{"formula": "orthorhombic NiO4Pd2", "sg": "Cmmm, orthorhombic", "xc": "r²SCAN+rVV10", "unit cell volume [Å³]": 160.3, "number of formula units Z": 2}
{"formula": "cubic MgNd3", "sg": "Fm-3m, cubic", "xc": "DFT-PBE", "unit cell volume [Å³]": 518.2, "number of formula units Z": 4, "volume per atom [Å³]": 32.39}
{"formula": "Ti3TaO7", "sg": "C2221", "xc": "DFT-PBEsol", "unit cell volume (44 atoms) [Å³]": 457.0}
{"formula": "Au6Ag5Ge", "sg": "C2/m", "xc": "DFT-r2SCAN", "unit cell volume (24 atoms) [Å³]": 418.7}
{"formula": "triclinic Al2CdCl8Zn", "sg": "P1, triclinic", "xc": "HSE06+D3(BJ)", "unit cell volume (12 atoms) [Å³]": 310.4}
{"formula": "trigonal Cd5I2Se4", "sg": "P-3m1, trigonal", "xc": "optB86b-vdW", "unit cell volume (11 atoms) [Å³]": 347.2}
{"formula": "orthorhombic Ag3VO4 (silver orthovanadate)", "sg": "Imm2, orthorhombic", "xc": "SG4", "unit cell volume [Å³]": 227.0, "number of atoms in the cell": 16}
{"formula": "trigonal HfPtS4", "sg": "P-3m1, trigonal", "xc": "r²SCAN+D3(BJ)", "unit cell volume (6 atoms) [Å³]": 123.3}
{"formula": "tetragonal Ru3Si2W", "sg": "P4/mmm, tetragonal", "xc": "SevenNet-l3i5 (machine-learned potential)", "unit cell volume (Z = 1) [Å³]": 81.44}
{"formula": "hexagonal BaNb3Te3", "sg": "P6_3/m, hexagonal", "xc": "r²SCAN+rVV10", "unit cell volume [Å³]": 386.5, "number of formula units Z": 2, "volume per atom [Å³]": 27.61}
{"formula": "Ba4Ta2O9", "sg": "P321", "xc": "DFT-r2SCAN", "unit cell volume [Å³]": 251.2, "number of atoms in the cell": 15}
{"formula": "hexagonal ordered MnSb0.75As0.25", "sg": "P6_3/mmc, hexagonal", "xc": "DFT-r2SCAN", "unit cell volume (16 atoms) [Å³]": 331.4}
{"formula": "KCdZn2(BO3)2F", "sg": "P-31c", "xc": "DFT-r2SCAN", "unit cell volume (Z = 2) [Å³]": 330.2}
{"formula": "TiMoCN", "sg": "R3m", "xc": "DFT-r2SCAN", "unit cell volume (hexagonal axes) [Å³]": 120.0, "number of formula units Z": 3}
{"formula": "delafossite CuInO2", "sg": "R-3m", "xc": "DFT (LDA)", "unit cell volume (hexagonal axes, Z = 3) [Å³]": 160.9}
{"formula": "IrCu3", "sg": "P-6m2", "xc": "DFT (LDA)", "unit cell volume [Å³]": 47.86, "number of formula units Z": 1}
{"formula": "hexagonal AuPt", "sg": "P6_3/mmc, hexagonal", "xc": "DFT-PBEsol", "unit cell volume (Z = 2) [Å³]": 63.90}
{"formula": "tetragonal C4HgMnN4Se4", "sg": "I-4, tetragonal", "xc": "DFT-r2SCAN", "unit cell volume (28 atoms) [Å³]": 633.6}
{"formula": "hexagonal AlRuY", "sg": "P-6m2, hexagonal", "xc": "vdW-DF2", "unit cell volume (Z = 1) [Å³]": 63.86}
{"formula": "orthorhombic AgSbTe2 (silver antimony telluride)", "sg": "Amm2, orthorhombic", "xc": "DFT-PBEsol", "unit cell volume [Å³]": 212.7, "number of formula units Z": 2}
{"formula": "tetragonal BeMgP4Si2", "sg": "I-4, tetragonal", "xc": "DFT-PBEsol", "unit cell volume (16 atoms) [Å³]": 297.4}
{"formula": "monoclinic BiBrCdS2", "sg": "C2/m, monoclinic", "xc": "DFT-PBE", "unit cell volume [Å³]": 520.6, "number of atoms in the cell": 20}
{"formula": "hexagonal AuBi2Mg6", "sg": "P-62m, hexagonal", "xc": "PET-OMat-S (machine-learned potential)", "unit cell volume (Z = 1) [Å³]": 216.3}
{"formula": "monoclinic TiCl3 (titanium(III) chloride)", "sg": "C2/m, monoclinic", "xc": "r²SCAN+rVV10", "unit cell volume [Å³]": 364.3, "number of atoms in the cell": 16}
{"formula": "tetragonal Al2CoNi2", "sg": "I4/mmm, tetragonal", "xc": "DFT-PBEsol", "unit cell volume (10 atoms) [Å³]": 112.4, "volume per atom [Å³]": 11.24}
{"formula": "cubic Laves phase Al2Lu", "sg": "Fd-3m, cubic", "xc": "DFT-PBEsol", "unit cell volume (Z = 8) [Å³]": 452.9, "volume per atom [Å³]": 18.87}
{"formula": "orthorhombic As2GaIn", "sg": "Pmm2, orthorhombic", "xc": "DFT-PBEsol", "unit cell volume [Å³]": 101.6, "number of formula units Z": 1}
{"formula": "3R-niobium disulphide", "xc": "rVV10", "unit cell volume (hexagonal axes, 9 atoms) [Å³]": 180.1}
{"formula": "gray tin (tin)", "xc": "DFT (LDA)", "unit cell volume (8 atoms) [Å³]": 263.7}
{"formula": "HfZrTi2O8", "sg": "I-4", "xc": "DFT-PBE", "unit cell volume (24 atoms) [Å³]": 261.6}
{"formula": "NaMg2Zn2Bi3", "sg": "R-3m", "xc": "DFT-PBEsol", "unit cell volume (hexagonal axes, Z = 3) [Å³]": 662.2}
{"formula": "tetragonal AuPuRh2", "sg": "P4/mmm, tetragonal", "xc": "DFT-r2SCAN", "unit cell volume [Å³]": 69.24, "number of formula units Z": 1}